| crystal | symmetry | functional | remark | result |
|---|---|---|---|---|
| cubic InCd3 | No. 221 | r2SCAN+rVV10 | - | cell volume V 88.68 Å³; number of formula units Z 1; volume per atom 22.17 Å³ |
| orthorhombic PuSi2 | No. 65 | DFT-PBEsol | - | volume of the unit cell (6 atoms) 106.2 Å³; volume per atom 17.71 Å³ |
| hcp Mg | No. 194 | DFT-PBEsol | - | conventional cell volume (2 atoms) 45.02 Å³ |
| orthorhombic WCu4O5 | No. 36 | DFT-r2SCAN | - | volume of the unit cell (Z = 8) 1046 Å³ |
| triclinic Sn3AuPtSb3 | No. 2 | DFT-r2SCAN | - | volume of the conventional unit cell 430.9 Å³; number of atoms in the cell 16; volume per atom 26.93 Å³ |
| cubic TiZrSrBaO6 | No. 216 | DFT-HSE06 | - | volume of the unit cell (40 atoms) 530.8 Å³ |
| tetragonal In2Ti4Hf2C | No. 139 | PET-OMAD-S (machine-learned potential) | doubtful: it relaxed to a cell whose proportions differ from the given one's by over 8% | volume of the conventional unit cell (Z = 2) 308.4 Å³ |
| tetragonal Co3WTi4 | No. 123 | DFT-PBEsol | - | conventional cell volume 107.2 Å³; number of formula units Z 1; volume per atom 13.40 Å³ |